compound & symmetry & system & method & remark & result \\
\hline
Cs2NpSe3 & C2/m, monoclinic & - & r2SCAN+rVV10 & - & atomic volume 36.0 Å³ per atom \\
ScZr2Ga & P4/mmm, tetragonal & - & DFT-r2SCAN & - & log-log slope of magnetic moment versus volume 9.54; bulk modulus under hydrostatic loading 87.4 GPa \\
post-perovskite CaPtO3(110)/tetragonal ZrO2(100) junction & - & - & r2SCAN+rVV10 & - & work of separation W_sep 2.42 J/m2; shortest nearest-neighbour distance across the interface 2.03 Å; interfacial dipole 0.732 eV \\
C4H14MgN2O10P2 & P2_1, monoclinic & - & r2SCAN+rVV10 & - & m_h* along b 18 m_e; effective mass of holes at 2° to the c-axis 28 m_e \\
Al2CrS4 & P-1, triclinic & - & DFT-r2SCAN & - & K_0 71 GPa \\
NbGeAs & P4/nmm, tetragonal & neutral Nb antisite on the Ge site, 24-atom cell, from the pure elements & DFT-HSE06 & doubtful: it includes the strain energy of another functional's geometry & formation enthalpy 2.34 eV \\
PbMnGe2Cl8 & P-1, triclinic & - & r2SCAN+U+rVV10 shifted to the HSE06 gap & - & refractive index for 589 nm light polarised at an angle of 30° to the a-axis 2.05; RI at 589 nm (vibration direction 45° from b) 2.10; refractive index at 41° from [001] at a wavelength of 589 nm 2.12 \\
BaZr(AsO4)2 & C2/m, monoclinic & - & r2SCAN+rVV10 & - & modulus of rigidity (G) 34 GPa; Young's modulus 83 GPa \\